Computed values

Crystal; Space group; Functional; Remark; Result
TaNb3O8; No. 12; MACE-MPA-0 (machine-learned potential); -; "unit cell volume 292.4 Å³; number of atoms in the cell 24"
Ti2Pt2Co3Cu; No. 6; DFT-PBEsol; -; "unit cell volume 101.5 Å³; number of formula units Z 1"
ScGe2SbTe5; No. 156; rev-vdW-DF2; -; conventional cell volume (Z = 1) 262.4 Å³
La5AgTe4; No. 71; DFT-r2SCAN; -; "cell volume 675.4 Å³; number of atoms in the cell 20; volume per atom 33.77 Å³"
Li5InBr8; No. 216; r2SCAN+rVV10; -; "volume of the unit cell 1391 Å³; number of atoms in the cell 56; volume per atom 24.84 Å³"
VNi; No. 221; BLYP; -; unit cell volume (Z = 1) 25.81 Å³
Na2Hg2CS; No. 187; PW91; -; "cell volume V 135.6 Å³; number of formula units Z 1; volume per atom 22.60 Å³"
Nb3Mo4; No. 139; DFT-r2SCAN; -; "cell volume V 231.6 Å³; number of formula units Z 2"
MgSnN2; No. 160; PBE+D3(BJ); -; "unit cell volume (hexagonal axes) 173.6 Å³; number of formula units Z 3"
CsNaYCl5; No. 15; r2SCAN+rVV10; -; "cell volume 1034 Å³; number of formula units Z 4; volume per atom 32.31 Å³"
SnAu2InBi; No. 156; DFT-HSE06; -; "volume of the conventional unit cell 282.3 Å³; number of formula units Z 2"
spinel NiCr2O4; No. 227; B3LYP; -; "cell volume (56 atoms) 589.7 Å³; volume per atom 10.53 Å³"
SiO2; No. 155; DFT-PBE; -; volume of the unit cell (hexagonal axes, Z = 9) 442.8 Å³
Mg2Sc2MoWO8; No. 12; DFT-PBEsol; not the ground state; "volume of the unit cell 318.2 Å³; number of formula units Z 2"
Sc2MgC; No. 166; DFT-r2SCAN; -; "volume of the conventional unit cell (hexagonal axes) 231.4 Å³; number of atoms in the cell 12"
Mg4Pt15In; No. 123; DFT-r2SCAN; -; "unit cell volume (Z = 1) 307.2 Å³; volume per atom 15.36 Å³"